Co1 Ni1 Sn3 [Pnnm, orthorhombic] | r2SCAN | magnetic moment per formula unit 0.00 μB
Li9Mn4Ti3O16 [R3] | r2SCAN | magnetic moment per formula unit 17.00 μB
Cr5 N12 Ta5 [P321, trigonal] | r2SCAN+rVV10 (remark: another spin order may be lower) | magnetic moment per formula unit 7.40 μB
Mg1 N5 Ti2 V2 [C2/m, monoclinic] | r2SCAN | magnetic moment per formula unit 0.00 μB
Cu3 La1 O4 [Pm-3n, cubic] | r2SCAN | magnetic moment per formula unit 0.00 μB
Na1 O3 Rb1 Si1 [P2_1, monoclinic] | r2SCAN+rVV10 | magnetic moment per formula unit 0.00 μB
Fe8 Hg3 Mn2 [P-4m2, tetragonal] | r2SCAN (remark: the magnetic order is undecided) | magnetic moment per formula unit 0.00 μB
Ag2 In2 Se6 Si1 [Cc, monoclinic] | r2SCAN+rVV10 | magnetic moment per formula unit 0.00 μB
CrVO2S2 [Cmmm] | LAK (remark: another spin order may be lower) | magnetic moment per formula unit 3.01 μB
Pb16Zn4Ti3SnNb8O48 [Cm] | r2SCAN | magnetic moment per formula unit 0.00 μB
Bi3 In1 Se6 [P3m1, trigonal] | r2SCAN+rVV10 | magnetic moment per formula unit 0.00 μB
OsIr4Cu3 [P-6m2] | r2SCAN | magnetic moment per formula unit 0.00 μB
Ba2 O6 V1 Zr1 [I4/mmm, tetragonal] | r2SCAN (remark: other calculations of this phase find no net moment) | magnetic moment per formula unit 1.0 μB
Nb1 Ni3 O6 [C2, monoclinic] | r2SCAN+U | magnetic moment per formula unit 0.00 μB
cubic InP [F-43m, cubic] | HSE06 | magnetic moment per formula unit 0.00 μB
Al3 Mg1 Sc1 Ti2 [P-6m2, hexagonal] | r2SCAN | magnetic moment per formula unit 0.00 μB
B6 Ni20 V3 [Fm-3m, cubic] | r2SCAN (remark: the magnetic order is undecided) | magnetic moment per formula unit 1.31 μB
B2 Ba1 O7 Sb2 [R32, rhombohedral] | r2SCAN | magnetic moment per formula unit 0.00 μB
Ge2 Nb2 Ru3 [R3m, rhombohedral] | r2SCAN | magnetic moment per formula unit 0.00 μB
I4 Mn1 V1 [Imma, orthorhombic] | r2SCAN+rVV10 | magnetic moment per formula unit 0.00 μB
SrSe2O5 [P-1] | r2SCAN | magnetic moment per formula unit 0.00 μB
Mn2 Si1 [I4/mmm, tetragonal] | r2SCAN | magnetic moment per formula unit 0.00 μB
Ga3 In1 Se6 [Pc, monoclinic] | r2SCAN+rVV10 | magnetic moment per formula unit 0.00 μB
Hg4SeS3 [P-43m] | r2SCAN+rVV10 | magnetic moment per formula unit 0.00 μB
Pb2HgF6 [P21/c] | PBEsol | magnetic moment per formula unit 0.00 μB
As2 O2 Sr3 Te4 [C2, monoclinic] | r2SCAN+rVV10 | magnetic moment per formula unit 0.00 μB
Al3 Co2 Cu3 Ta4 [Amm2, orthorhombic] | PBE | magnetic moment per formula unit 0.00 μB
Eu1 Ge2 Ir1 [R-3m, rhombohedral] | PBEsol (remark: another spin order may be lower) | magnetic moment per formula unit 6.69 μB
Ba1 Cr1 O4 Si1 [Pmn2_1, orthorhombic] | r2SCAN+U (remark: the magnetic order is undecided) | magnetic moment per formula unit 4.00 μB
N5 Sc4 Ti1 [R-3m, rhombohedral] | r2SCAN+rVV10 | magnetic moment per formula unit 0.00 μB
Cr1 In1 O2 [C2/m, monoclinic] | HSE06 | magnetic moment per formula unit 0.00 μB
Ga3 Mg7 S7 Sb3 [Pmm2, orthorhombic] | r2SCAN | magnetic moment per formula unit 0.00 μB